Simulation summary

Ac2NTeF (I-4m2) | HSE | calculated Eg 2.35 eV